the vanadium aluminum nitride V2AlN (P6_3/mmc) was studied in r2SCAN, where its unit cell volume equals 92.02 Å³ and its number of formula units Z equals 2.